Computed values

* LiGdHg₁₀Se₄S₈ [Pc]: r2SCAN+rVV10 (remark: the magnetic order is undecided) net magnetization 0.29 μB per atom
* VPd3 [Pm-3m], -0.5% biaxial strain in the (001) plane: WC net magnetization 0.31 μB per atom
* AgHfF₇ [P2₁]: hybrid DFT (HSE06) net magnetization 0.00 μB per atom
* Ti₂VSi₂ [P4/mbm]: DFT (r2SCAN) net magnetization 0.00 μB per atom
* A15 Mo₃Al: DFT (r2SCAN) net magnetization 0.00 μB per atom
* MoTeO₆ [Pc]: r2SCAN+U net magnetization 0.00 μB per atom
* Ca2VO3 [P-3m1]: r2SCAN+U net magnetization 0.00 μB per atom
* Gd2Co3Si5 [Ibam]: DFT (r2SCAN) net magnetization 0.00 μB per atom
* MoMn4Al [F-43m]: DFT (r2SCAN) net magnetization 0.00 μB per atom
* SbCrF₆ [R3̄]: DFT (PBEsol) net magnetization 0.38 μB per atom
* Ti₃Co₄Zn [R3̄m]: DFT (r2SCAN) net magnetization 0.25 μB per atom
* Ca₂La₂O₅ [I4/mmm]: DFT (r2SCAN) net magnetization 0.00 μB per atom
* Ge₂TeI₂ [R3̄m]: rev-vdW-DF2 net magnetization 0.00 μB per atom
* Ti₈Co₃Cu₅ [P4mm]: mBEEF net magnetization 0.23 μB per atom
* Na₄CePu₃S₈ [R3̄m]: DFT (r2SCAN) net magnetization 1.00 μB per atom
* AgCu₂F₈ [I222]: DFT (r2SCAN) net magnetization 0.09 μB per atom